AgZn2BO4 (space group I-42m)
functional: r2SCAN meta-GGA
formation energy from the elements: -1.63 eV atom⁻¹

MnCrVGe (space group F-43m), -2.4% uniaxial strain parallel to [110]
functional: WC
remark: doubtful
N(E) within ~0.2 eV of EF: 0.850 states/eV per atom
⟨vF⟩: 2.006 10⁵ m/s
orbital magnetic moment of the most magnetic element: 0.012 μ_B